Computed values

r2SCAN+U predicts that MnO in P-6m2 has an energy gain of the lowest magnetic state found (collinear or noncollinear) over the trial's own order of 4.8 meV per magnetic atom, an energy gain of noncollinear order at fixed geometry of 11.5 meV per magnetic atom, an angle between the closest noncollinear magnetic moments of 120 degrees, an energy gain of noncollinear order over the lowest collinear state of 4.8 meV per magnetic atom, an energy gain of noncoplanar order over the lowest coplanar or collinear state of 0.0 meV per magnetic atom and an energy of the FM state above the lowest magnetic order (collinear or noncollinear) of 135 meV per magnetic atom.